Simulation summary

- hexagonal Lu3(SeO3)4F [No. 173]: r2SCAN energy spacing of the two uppermost valence bands 0.00 eV
- AgNb2PS10 [C2/c], (100) surface, ending in S over Ag, from the bulk band edges: HSE06 E_vac − E_VBM 5.87 eV
- orthorhombic AuF [No. 62]: r²SCAN+rVV10 DOS at the Fermi level (SOC included) 0.05 per eV per atom
- AgSn2As3 [Cc], at 600 K: r²SCAN+rVV10 median mean free path of heat carriers 45 nm, median group velocity of heat-carrying phonons 1.8 km/s, κ-weighted median phonon relaxation time 21 ps
- CdZnTeSe [Cc], (001) surface, ending in Zn (out of CdZn) over TeSe and, on the other side, ending in Cd (out of CdZn) over TeSe: r²SCAN+rVV10 γ_avg 0.55 J/m2, directionally averaged mean tensile surface stress f 0.1 N/m
- monoclinic YMg9Ag3 [No. 12]: r2SCAN ε′(633 nm) -10, imaginary dielectric function ε_2(633 nm) 17
- α-GeTe: r²SCAN+D4 formation energy -0.04 eV per atom [experimental value: formation enthalpy = -7.8 kcal/mol (298 K)]
- orthorhombic RhPtZnIn [No. 47]: BLYP average DOS within approximately ±0.2 eV of the Fermi level 0.281 states/eV per atom, mean Fermi speed 5.894 10⁵ m/s
- orthorhombic ordered Hf1.5Ti1.5Au [No. 51], (2,2) superlattice: r2SCAN formation energy -0.27 eV per atom
- tetragonal Sc2PdRh [No. 123]: r²SCAN+rVV10 formation energy -1.00 eV per atom
- monoclinic InGeS3 [No. 12], -2% (001) biaxial strain: rVV10 min. optical phonon freq. at Γ (imag. as negative) 28.78 cm^-1
- wollastonite (CaSiO3) [No. 2], native oxygen interstitial: r²SCAN with HSE06 band edges (2+/+) level relative to the valence band maximum 0.43 eV, (2+/+) level's depth below the conduction band minimum 6.23 eV, (+/0) level relative to the valence band maximum 1.19 eV, donor ionization energy (+/0) 5.47 eV, (0/2−) level relative to the valence band maximum 3.29 eV, (0/2−) level's depth below the conduction band minimum 3.38 eV
- SrHgRe2O8 [C2/m]: HSE06 calculated smallest valence-to-conduction band separation at the same k-point 3.33 eV, bandgap calculated with spin–orbit coupling (SOC) 3.31 eV, calculated lowest direct energy gap with spin–orbit effects 3.31 eV
- cubic ScNi4Al [No. 216]: r2SCAN density of states at the Fermi level 0.75 per eV per atom
- monoclinic RbMn(CN)3 [No. 14], N 1s level: HSE06 E_B referred to the valence-band maximum (VBM) 396.50 eV
- amorphous Zr33.33O66.67, substitutional cerium impurity at the zirconium site, avg. over sites: HSE06 (remark: this method failed its lab check; a learned potential made the glass) acceptor ionization energy (0/−) 3.05 eV, (0/−) level's depth below the conduction band minimum 2.16 eV
- tetragonal Ba2Sc2O5 [No. 123]: r2SCAN mean onsite force constant of the barium atoms 101 N/m, mean onsite force constant of the scandium atoms 283 N/m, mean onsite force constant of the oxygen atoms 140 N/m
- Co2FeGa(110)/PrScO3(001), coincidence cell 2: r²SCAN+rVV10 (remark: this method failed a lab check: work of separation) work of separation W_sep 1.64 J/m2
- tetragonal FeCoGa2 [No. 139]: r2SCAN Co–Ga nearest-neighbor distance 2.52 Å, Fe–Ga nearest-neighbor distance 2.52 Å
- ZnAt2 [P42/nmc]: r²SCAN+D3(BJ) min. optical phonon freq. at Γ (imag. as negative) 19.79 cm^-1
- ZnWO4 [P2/c], neutral Zn vacancy, Zn-rich: r2SCAN ΔE_f without atomic relaxation 7.84 eV
- amorphous 55.1Al2O3-31.8Sc2O3-13.1HfO2 (mol%): r²SCAN+rVV10 (remark: a learned potential made the glass) Born effective charge averaged over Al atoms 2.85 e, Born effective charge averaged over Hf atoms 4.73 e, Born effective charge averaged over O atoms -2.10 e, Born effective charge averaged over Sc atoms 3.58 e
- trigonal RbNa2Al4Ti6N13 [No. 164]: r2SCAN V/N 11.0 Å^3/atom
- In3Ga2N5 [I-4m2]: SevenNet-l3i5 (machine-learned potential) (remark: without LO-TO splitting) highest phonon wavenumber at q = 0 (without LO–TO splitting) 589 cm^-1
- orthorhombic Ba2BiMnS5 [No. 36]: r²SCAN+rVV10 (remark: may be too low, without LO-TO splitting) maximum phonon frequency 359 cm^-1
- orthorhombic Cs2Ca2H2Cl3F [No. 67]: HSE06 formation energy -1.94 eV per atom
- monoclinic AgCuTiS3 [No. 11]: r2SCAN 3p orbital population per S atom (occupied states) 4.8, occupied S 3p band center relative to the valence band maximum -3.72 eV
- monoclinic RbKSiTeS2 [No. 12]: r²SCAN+rVV10 average QTAIM atomic volume of Rb 30.6 Å³, average QTAIM atomic volume of K 22.7 Å³, average QTAIM atomic volume of Si 8.6 Å³, average QTAIM atomic volume of Te 54.7 Å³, average QTAIM atomic volume of S 38.7 Å³
- tetragonal CoFeRhSe4 [No. 91]: r2SCAN formation energy -0.40 eV per atom
- monoclinic SrCuCrS3 [No. 11], temperature: 300 K: r2SCAN 50% quantile of the κ_L-weighted phonon frequency distribution 46 cm^-1, 90% quantile of the κ_L-weighted phonon frequency distribution 165 cm^-1
- orthorhombic CsDyCdTe3 [No. 63], (010) surface, top layer half a plane of Cs, then 2 Te, from the bulk band edges: r²SCAN+rVV10 (remark: 4f levels left out) surface EA 1.02 eV
- BaIn2Bi2 [P63/mmc]: r²SCAN+rVV10 interband imaginary permittivity ε″ at 3 eV 17, interband imaginary permittivity ε″ at 5 eV 6.5